Computed values

Compound & Space group & Theory & Result \\
\hline
Mn$_{3}$TiO$_{6}$ & R3 & PBEsol & unit cell volume (hexagonal axes) 301.2 Å³; number of formula units Z 3 \\
zinc-blende ZnSe & F-43m & PET-OMat-S (machine-learned potential) & unit cell volume 189.1 Å³; number of formula units Z 4 \\
SnCo$_{2}$Ti & P4/mmm & PBEsol & unit cell volume 54.92 Å³; number of formula units Z 1 \\
Cu$_{3}$PtNi & Imm2 & PBEsol & unit cell volume (Z = 2) 119.6 Å³ \\